Calculated properties

| Formula | Method | Remark | Total thermal conductivity κ at room temperature [W/m-K] | k<sub>e</sub> (T = 300 K) [W/m-K] | Lattice thermal conductivity at room temperature [W/m-K] |
|---|---|---|---|---|---|
| amorphous Ti58Ca24Si12W6 | r²SCAN | a learned potential made the glass; the alloy has partly unmixed; this method failed its lab check | 3.56 | 3.03 | 0.52 |
| a-Cu-Ca-B (32 at.% Ca and 12 at.% B, balance Cu) | r²SCAN | a learned potential made the glass; this method failed its lab check | 5.15 | 4.67 | 0.48 |
| a-Ni-Zn (43 at.% Zn, balance Ni) | r²SCAN | a learned potential made the glass; some cells are partly ordered; this method failed its lab check | 10.2 | 9.35 | 0.89 |
| amorphous Ta49Ti34B17 | r²SCAN | a learned potential made the glass; this method failed its lab check | 4.75 | 4.31 | 0.44 |